{"formula": "melilite-type Ba₂MgGe₂O₇", "case": "(100) surface plane, top layer O, then Ba, from the bulk band edges", "xc": "r²SCAN", "surface electron affinity [eV]": 2.65}
{"formula": "λ-praseodymium borate", "case": "Pr self-interstitial (Prᵢ)", "xc": "HSE", "remark": "4f levels left out", "transition level above valence band (-2/-3) [eV]": 5.90, "transition level below conduction band (-2/-3) [eV]": 0.44}
{"formula": "tetragonal MgOs₂O₆", "sg": "#136", "case": "(110) surface plane", "xc": "r²SCAN", "surface energy [J/m2]": 1.35}
{"formula": "tetragonal TaW₂Mo₃", "sg": "#139", "xc": "GGA-PBEsol", "calculated band gap [eV]": 0.00}
{"formula": "Li2SrPuBr8", "sg": "P-1", "xc": "r2SCAN+rVV10", "energy above hull [meV/atom]": 53, "cohesive energy [eV/atom]": 3.53, "density [g/cm³]": 4.30, "formation energy with spin-orbit coupling [eV/atom]": -1.807}
{"formula": "hexagonal AgAuZn", "sg": "#194", "xc": "r²SCAN", "unscreened plasma energy of free electrons [eV]": 8.64, "least unscreened plasma energy over polarisations [eV]": 8.04, "plasmonic quality −ε1/ε2 at 633 nm": 2.4, "sunlight absorbed by an opaque piece [%]": 15, "daylight through a 10 nm film [%]": 36, "width of hyperbolic range [eV]": 0.00}
{"formula": "tetragonal ordered Hf₁.₅Zr₀.₅Pt", "sg": "#99", "xc": "r²SCAN", "field gradient Vzz (Zr) [×10²¹ V/m²]": 3.78, "field gradient's asymmetry (Zr)": 0.00, "quadrupole coupling size (Zr) [MHz]": 16.1, "highest NQR line (Zr) [MHz]": 4.83}
{"formula": "cubic cesium strontium chloride", "xc": "r2SCAN+rVV10", "formation energy [eV/atom]": -2.68}
{"formula": "orthorhombic Sc₃₇Si₃₀S₇", "sg": "#71", "xc": "r²SCAN", "elongation of the equilibrium shape": 1.1, "flatness of the equilibrium shape": 1.2, "share of the equilibrium shape on its main form of face [%]": 59, "mean surface energy of the equilibrium shape [J/m²]": 1.06, "formation energy of a 5 nm particle [eV per atom]": -0.924, "sphericity of the equilibrium shape": 0.83}
{"formula": "monoclinic Na₂CuZnF₆", "sg": "#14", "xc": "r²SCAN", "calculated band gap [eV]": 0.91}
{"formula": "orthorhombic ordered MgSn₀.₅Ge₀.₅N₂", "sg": "#31", "xc": "r2SCAN shifted to the HSE06 gap", "refractive index at 589 nm (along a)": 2.32, "refractive index at 589 nm (along b)": 2.24, "refractive index at 589 nm (along c)": 2.30}
{"formula": "monoclinic RhTiRuSe₄", "sg": "#8", "xc": "r²SCAN", "mean Bader basin volume (Rh) [Å³]": 15.8, "mean Bader basin volume (Ti) [Å³]": 9.8, "mean Bader basin volume (Ru) [Å³]": 15.4, "mean Bader basin volume (Se) [Å³]": 22.1}
{"formula": "trigonal InGaTeO₆", "sg": "#163", "case": "evaluated at temperature T = 600 K", "xc": "r²SCAN", "cubic forces at classical thermal displacements percent of harmonic": 18, "four phonon percent of heat carrying phonons scattering": 7, "tunnelling percent of conductivity": 8}
{"formula": "tetragonal Zr₂Pd₂InSb", "sg": "#122", "xc": "r2SCAN + SOC", "remark": "The undoped crystal's own electrons and holes change the coefficient by 10 μV/K or more up to 10¹⁹ per cm³ at 600 K and up to 10²⁰ at 900 K, and the second set's often at heavier doping and lower temperature too. Those values, of which some even have their sign reversed, hang on the gap, and on giving electrons and holes the same relaxation time. HSE06 gives these bands a gap of 0.63 eV", "undoped Seebeck coefficient with scattering by density of states (300 K) [μV/K]": -493, "undoped Seebeck coefficient with scattering by density of states (600 K) [μV/K]": -340, "undoped Seebeck coefficient with scattering by density of states (900 K) [μV/K]": -272}
{"formula": "HoBi2O4Br", "sg": "P4/mmm", "xc": "r²SCAN", "electronic permittivity": 5.35, "ionic permittivity": 18.0, "refractive index": 2.31, "birefringence": 0.157, "reflectance below the gap": 0.157, "electronic polarisability [Å³ per formula unit]": 19.5}
{"formula": "VNbW2C2", "sg": "Pm", "xc": "GGA-PBEsol", "phonon-limited resistivity at 300 K [μΩ cm]": 12.1}
{"formula": "MoCl6", "sg": "P-31m", "xc": "HSE06+D3", "lowest optical phonon at the zone centre (negative if imaginary) [cm⁻¹]": 44.98}
{"formula": "triclinic C₁₆H₁₀Cl₄O₆Zn", "sg": "#2", "xc": "r2SCAN+rVV10", "elastic constant (C11) [GPa]": 23.4, "elastic constant (C12) [GPa]": 9.5, "elastic constant (C13) [GPa]": 14.5, "elastic constant (C22) [GPa]": 28.4, "elastic constant (C23) [GPa]": 9.6, "elastic constant (C33) [GPa]": 24.9}
{"formula": "tetragonal In₂SeS₂", "sg": "#109", "case": "evaluated at temperature T = 300 K", "xc": "r2SCAN+rVV10", "lattice thermal conductivity (a) [W/(m K)]": 1.6, "lattice thermal conductivity (b) [W/(m K)]": 1.6, "lattice thermal conductivity (c) [W/(m K)]": 1.4}
{"formula": "rhombohedral ordered LiTa₀.₂₅Nb₀.₇₅O₃", "sg": "#146", "case": "Li vacancy defect (Vac_Li), 3a site at (0, 0, 0.25)", "xc": "r2SCAN with HSE06 band edges", "unpaired electrons (charge +2)": 1, "unpaired electrons (charge +1)": 0.00, "unpaired electrons (charge -1)": 0.00}
{"formula": "orthorhombic PaFeSi", "sg": "#63", "xc": "r²SCAN", "mean Bader charge (Pa) [e]": 1.31, "mean Bader charge (Fe) [e]": -0.61, "mean Bader charge (Si) [e]": -0.70}
{"formula": "monoclinic ordered Ga₀.₆Al₀.₄P₀.₄Sb₀.₆", "sg": "#8", "case": "(010) surface plane, thickness t = 4.1 Å", "xc": "r²SCAN", "surface ionization energy [eV]": 5.41}
{"formula": "orthorhombic MnFeGe", "sg": "#59", "xc": "r²SCAN", "lattice constant a [Å]": 3.127, "lattice constant b [Å]": 3.886, "lattice constant c [Å]": 6.593, "density [g/cm³]": 7.603, "mean distance to the nearest neighbour [Å]": 2.453, "shortest distance from Mn to its first shell of neighbours [Å]": 2.483}
{"formula": "Sc3ZrP3", "sg": "P213", "xc": "r²SCAN", "mean Bader charge (Sc) [e]": 1.50, "mean Bader charge (Zr) [e]": 1.42, "mean Bader charge (P) [e]": -1.97}
{"formula": "orthorhombic BiGa₂RuO₈", "sg": "#65", "xc": "r²SCAN", "field gradient Vzz (Bi) [×10²¹ V/m²]": 32.7, "field gradient's asymmetry (Bi)": 0.69, "quadrupole coupling size (Bi) [MHz]": 334, "highest NQR line (Bi) [MHz]": 53.4, "field gradient Vzz (Ga) [×10²¹ V/m²]": 3.57, "field gradient's asymmetry (Ga)": 0.19}
{"formula": "rhombohedral Ag₂GeTeO₆", "sg": "#146", "xc": "r2SCAN + SOC", "remark": "The undoped crystal's own electrons and holes change the coefficient by 10 μV/K or more up to 10¹⁸ per cm³ at 600 K and up to 10¹⁹ at 900 K, and the second set's often at heavier doping and lower temperature too. Those values, of which some even have their sign reversed, hang on the gap, and on giving electrons and holes the same relaxation time. r2SCAN usually makes a gap too narrow. HSE06 gives these bands a gap of 1.97 eV", "undoped conductivity over relaxation time (600 K) [×10¹⁸ per Ω m s]": 0.0059, "undoped conductivity over relaxation time (900 K) [×10¹⁸ per Ω m s]": 0.14}
{"formula": "triclinic CuPdF₆", "sg": "#2", "xc": "r²SCAN", "log moment slope with log volume": -0.18, "hydrostatic bulk modulus [GPa]": 40.4}
{"formula": "Ir2TiAl4", "sg": "R-3m", "xc": "PET-OMAD-S (machine-learned potential)", "volume [Å³/atom]": 15.3}
{"formula": "Co2GeO3", "sg": "P-1", "case": "at 600 K", "xc": "r2SCAN+U", "frequency below which heat is carried in 100 nm grains (50%) [cm-1]": 59, "frequency below which heat is carried in 100 nm grains (90%) [cm-1]": 195}
{"formula": "Sr2Au4Zn3In", "sg": "P-4m2", "xc": "r²SCAN", "elastic constant (C11) [GPa]": 93.6, "elastic constant (C12) [GPa]": 50.2, "elastic constant (C13) [GPa]": 69.7, "elastic constant (C33) [GPa]": 86.2, "elastic constant (C44) [GPa]": 20.6, "elastic constant (C66) [GPa]": 10.8}
{"formula": "Hf5TaN6", "sg": "C2/m", "xc": "r²SCAN", "plasma frequency [eV]": 6.95, "rms Fermi velocity [×10⁵ m/s]": 8.19, "resistivity times mean free path [×10⁻¹⁶ Ω m²]": 8.94, "lowest plasma frequency [eV]": 6.73, "highest plasma frequency [eV]": 7.32, "resistivity times mean free path along best axis [×10⁻¹⁶ Ω m²]": 8.38}
{"formula": "trigonal TiVGeN", "sg": "#164", "xc": "r²SCAN", "states at the Fermi level per eV per atom of its element (Ti 3d)": 0.93, "states at the Fermi level per eV per atom of its element (V 3d)": 1.09, "states at the Fermi level per eV per atom of its element (Ge 4s)": 0.027, "states at the Fermi level per eV per atom of its element (Ge 4p)": 0.19, "states at the Fermi level per eV per atom of its element (N 2p)": 0.083}